Zn5CN2 in P2221 / r2SCAN+rVV10 / conventional cell volume (Z = 6): 651.8 Å³ / volume per atom: 13.58 Å³
CsCu₂Br₃ in Cmcm, #63 / r2SCAN+rVV10 / conventional cell volume (Z = 4): 669.6 Å³
PbZnS₂ in R3̄m, #166 / PBEsol / conventional cell volume (hexagonal axes, Z = 3): 243.4 Å³
Mn₃Rh₄Bi in R3̄m, #166 / r2SCAN+rVV10 / conventional cell volume (hexagonal axes): 360.5 Å³ / number of atoms in the cell: 24
FePt₃ in Pmmm, #47 / r2SCAN / conventional cell volume (4 atoms): 58.84 Å³
Ca₂LaIr in Pnma, #62 / r2SCAN+rVV10 / conventional cell volume: 482.7 Å³ / number of formula units Z: 4
rutile SnO2 in P42/mnm / r2SCAN / conventional cell volume: 72.54 Å³ / number of atoms in the cell: 6 / volume per atom: 12.09 Å³
MoNbTi₂O₈ in C2/m, #12 / PBEsol / conventional cell volume: 260.8 Å³ / number of atoms in the cell: 24
CsNiCl3 in P63/mmc / r2SCAN / conventional cell volume: 267.2 Å³ / number of formula units Z: 2 / volume per atom: 26.72 Å³
AuPO4 in I-4 / PBEsol / conventional cell volume (12 atoms): 149.9 Å³
Sr₂VMoO₆ in Fm3̄m, #225 / r2SCAN / conventional cell volume (Z = 4): 481.2 Å³ / volume per atom: 12.03 Å³
YCuAgSi₂ in I4̄m2, #119 / r2SCAN / conventional cell volume: 170.3 Å³ / number of formula units Z: 2